Computed values

Cr(SO4)F (P4/n, tetragonal) was studied in r2SCAN+U, where its calculated least direct gap equals 2.91 eV. delafossite YCuO2 (R-3m) was studied in hybrid DFT (HSE06), where its calculated least direct gap equals 4.02 eV.